Simulation summary

At the r2SCAN level, NaPdH (P213) shows a volume of the conventional unit cell of 154.1 Å³ and a number of formula units Z of 4.
At the PBE level, SiI4 (Pa-3) shows a volume of the conventional unit cell of 2258 Å³ and a number of formula units Z of 8.
According to PBE+U, Ca4MnV3O13 (R3m, no. 160) has a volume of the conventional unit cell (hexagonal axes, Z = 3) of 764.8 Å³.
According to PBEsol, Sr3Mg2Ag2P4 (P-3m1, no. 164) has a volume of the conventional unit cell of 249.7 Å³ and a number of atoms in the cell of 11.
According to SevenNet-0 (machine-learned potential), AgPS3 (C2/m, no. 12) has a volume of the conventional unit cell (20 atoms) of 492.6 Å³.
At the Stillinger-Weber (force field) level, Cd3Zn3S4Se2 (P3m1, no. 156) shows a volume of the conventional unit cell of 278.7 Å³ and a number of formula units Z of 1.
At the r2SCAN level, Hf3CdB4 (P-6m2) shows a volume of the conventional unit cell (16 atoms) of 205.3 Å³.
According to HSE06, La5YSc4Al5SiO23N (P1, no. 1) has a volume of the conventional unit cell (Z = 2) of 1008 Å³.